DFT results

HfSeS in P3m1 was studied in r2SCAN+rVV10, where its magnetic moment per formula unit equals 0.00 μB.
PtSb4Si4Te11 in P1 was studied in r2SCAN+rVV10, where its magnetic moment per formula unit equals 0.00 μB.
Sc2V3InO9 in P63cm was studied in r2SCAN meta-GGA, where its magnetic moment per formula unit equals 0.00 μB.
Zr<sub>6</sub>CuBi<sub>2</sub> in P-62m was studied in r2SCAN meta-GGA, where its magnetic moment per formula unit equals 0.00 μB.
Within r2SCAN+rVV10, Th<sub>2</sub>SnTe in Fm-3m is found to have a magnetic moment per formula unit of 1.37 μB.
La<sub>2</sub>MgIn<sub>8</sub> in P4/mmm was studied in r2SCAN meta-GGA, where its magnetic moment per formula unit equals 0.00 μB.
Within r2SCAN+U, Cs<sub>12</sub>Cr<sub>5</sub>O<sub>16</sub>F<sub>7</sub> in C2 (remark: the magnetic order is undecided) is found to have a magnetic moment per formula unit of 3.00 μB.
HfNbCrN<sub>3</sub> in C2 was studied in MS-PBEl (remark: another spin order may be lower), where its magnetic moment per formula unit equals 2.37 μB.
Ta<sub>15</sub>VW<sub>16</sub>O<sub>87</sub>Se in R3m was studied in r2SCAN+rVV10, where its magnetic moment per formula unit equals 0.00 μB.
Within r2SCAN meta-GGA, Co<sub>3</sub>Ni<sub>2</sub> in P4/mmm is found to have a magnetic moment per formula unit of 7.04 μB.
Within DFT (PBEsol), Ni<sub>4</sub>PdPt in C2/m is found to have a magnetic moment per formula unit of 3.43 μB.
Within r2SCAN meta-GGA, Mg<sub>2</sub>InB<sub>2</sub> in R-3m is found to have a magnetic moment per formula unit of 0.00 μB.